First-principles data

[GGA-PBE] HfNdN₂ (No. 166) (remark: 4f moments left out): total magnetic moment per formula unit = 0.00 Bohr magnetons
[r²SCAN] MoW₃B₂ (No. 42): total magnetic moment per formula unit = 0.00 Bohr magnetons
[revTPSS] NiScLaO₄ (No. 107) (remark: another spin order may be lower): total magnetic moment per formula unit = 0.60 Bohr magnetons
[DFT-LDA] VSnTe4 (P3m1) (remark: another spin order may be lower): total magnetic moment per formula unit = 1.47 Bohr magnetons
[HLE17] orthorhombic CuGeO3 (Pmma) (remark: not the ground state): total magnetic moment per formula unit = 1.00 Bohr magnetons
[r2SCAN+U] V₁₂NiCa₃O₃₂ (No. 12) (remark: the magnetic order is undecided): total magnetic moment per formula unit = 2.00 Bohr magnetons
[r²SCAN] Sr3GeO (R-3) (remark: the magnetic order is undecided): total magnetic moment per formula unit = 0.00 Bohr magnetons
[r²SCAN] TaSnGdO₆ (No. 14): total magnetic moment per formula unit = 0.00 Bohr magnetons